Simulation summary

* ZrAgInAl (#47): optB88-vdW mean atomic volume 19.5 Å^3/atom